First-principles data

Crystal & Theory & Mean linear thermal expansion at 300 K by r2SCAN+U [10⁻⁶/K] & Mean linear thermal expansion from 300 to 1000 K by r2SCAN+U [10⁻⁶/K] & Mean Grüneisen parameter at 300 K by r2SCAN+U & Thermal pressure coefficient at 300 K by r2SCAN+U [MPa/K] \\
\hline
ilmenite-type SnMnO$_{3}$ & r2SCAN+U, quasi-harmonic to first order & 7.3 & 8.6 & 1.24 & 3.32 \\